Calculations on a F vacancy defect in CaZr2F10 in C2/c with hybrid DFT (HSE06) yield a trap level Et − Ev (+1/0) of 6.95 eV, a trap depth Ec − Et (+1/0) of 1.24 eV, a trap level Et − Ev (0/−1) of 8.00 eV and a trap depth Ec − Et (0/−1) of 0.19 eV. With DD-RSH-CAM, we obtain for a Sb vacancy defect in GaAl2Sb3 in Cc (4a position with (x, y, z) = (0.12, 0.08, 0.37)) (remark: further charges may be stable) a trap level Et − Ev (−1/−3) of 1.11 eV. With r2SCAN with HSE06 band edges, we obtain for S at the N position in MgZrN2 in I41/amd a trap level Et − Ev (+1/0) of 1.59 eV and a trap depth Ec − Et (+1/0) of 0.00 eV. Calculations on Se at the P position in Ba2GeP2 in P21/c (4e (0.24, 0.6, 0.66)) with DD-RSH-CAM yield a trap level Et − Ev (+1/0) of 0.92 eV, a trap depth Ec − Et (+1/0) of 0.11 eV, a trap level Et − Ev (0/−1) of 0.94 eV and a trap depth Ec − Et (0/−1) of 0.09 eV. Calculations on interstitial N in orthorhombic MgGeN2 in Pna21 with r2SCAN with HSE06 band edges yield a trap level Et − Ev (0/−1) of 2.81 eV and a trap depth Ec − Et (0/−1) of 1.33 eV. With hybrid DFT (HSE06), we obtain for Pm at the Ba position in Ba3ZnON2 in P4/mmm (Wyck. 2h, x/a = 0.5, y/b = 0.5, z/c = 0.28) (remark: further charges may be stable; 4f levels left out) a trap level Et − Ev (+1/0) of 1.29 eV and a trap depth Ec − Et (+1/0) of 0.00 eV. With r2SCAN+rVV10 with HSE06 band edges, we obtain for a Sn antisite on the Se site in orthorhombic tin(II) selenide in Pnma a trap level Et − Ev (0/−1) of 0.53 eV and a trap depth Ec − Et (0/−1) of 0.51 eV. Calculations on a Cu antisite on the Zn site in wurtzite-stannite copper zinc silicon selenide with r2SCAN with HSE06 band edges yield a trap level Et − Ev (0/−1) of 0.07 eV and a trap depth Ec − Et (0/−1) of 1.60 eV. Calculations on Se at the P position in In3AsP2 in Cc (4a position with (x, y, z) = (0.38, 0.42, 0.13)) with hybrid DFT (HSE06) yield a trap level Et − Ev (+1/0) of 1.07 eV and a trap depth Ec − Et (+1/0) of 0.00 eV. With hybrid DFT (HSE06), we obtain for Al at the Si position in β-C2S in P21/c a trap level Et − Ev (0/−1) of 1.38 eV and a trap depth Ec − Et (0/−1) of 5.27 eV. With hybrid DFT (HSE06), we obtain for F on Se's site in Cu2In2SeS3 in C2 a trap level Et − Ev (+1/0) of 1.08 eV and a trap depth Ec − Et (+1/0) of 0.01 eV. With hybrid DFT (HSE06), we obtain for Zn at the Cu position in kesterite-type copper magnesium tin selenide (2a position with (x, y, z) = (0, 0, 0)) a trap level Et − Ev (+1/0) of 0.96 eV and a trap depth Ec − Et (+1/0) of 0.01 eV. With hybrid DFT (HSE06), we obtain for O vacancy in AlVO4 in I-4 (remark: further charges may be stable) a trap level Et − Ev (+2/+1) of 0.04 eV, a trap depth Ec − Et (+2/+1) of 4.98 eV, a trap level Et − Ev (+1/0) of 3.08 eV, a trap depth Ec − Et (+1/0) of 1.93 eV, a trap level Et − Ev (0/−1) of 5.01 eV and a trap depth Ec − Et (0/−1) of 0.01 eV. Calculations on a vacancy of Si next to a vacancy of Si in 4H-SiC in P63mc with hybrid DFT (HSE06) (remark: v_Si–v_Si(-1) can rearrange into a lower defect; v_Si–v_Si(-2) can rearrange into a lower defect; the host may rearrange around v_Si–v_Si(-1)) yield a trap level Et − Ev (−1/−2) of 2.11 eV and a trap depth Ec − Et (−1/−2) of 1.03 eV. Calculations on Li at the Mg position in sodalite-type Mg4P6N12S with r2SCAN with HSE06 band edges (remark: further charges may be stable) yield a trap level Et − Ev (0/−1) of 1.47 eV and a trap depth Ec − Et (0/−1) of 4.88 eV. With DD-RSH-CAM, we obtain for N at the Se position in LiMg2InSe4 in Pmn21 (2a position with (x, y, z) = (0, 0.83, 0.12)) a trap level Et − Ev (+3/+2) of 0.59 eV, a trap depth Ec − Et (+3/+2) of 3.32 eV, a trap level Et − Ev (0/−1) of 1.72 eV and a trap depth Ec − Et (0/−1) of 2.19 eV.